First-principles data

formula, symmetry, case, theory, remark, result
RuRhCo₂Al₄, I4/mmm, "(001)-plane biaxial strain: +1.5%, cell clamped out of plane", DFT (LDA), -, density of states within about 0.2 eV of the Fermi level 0.307 states/eV per atom
CaZrZnGa, F4̄3m, -, DFT-HSE06, -, density of states within about 0.2 eV of the Fermi level 0.582 states/eV per atom; mean Fermi velocity 4.496 10⁵ m/s
SnMoSSe3, Pm, -, rev-vdW-DF2, -, density of states within about 0.2 eV of the Fermi level 0.367 states/eV per atom
Hf₃Pt₂FeAl₃, P6̄2m, -, DFT-r2SCAN, doubtful, density of states within about 0.2 eV of the Fermi level 0.425 states/eV per atom